DFT results

ZnRhCa (Imma) / LDA / electronic DOS in a window of about ±0.2 eV centered on the Fermi energy: 0.471 states/eV per atom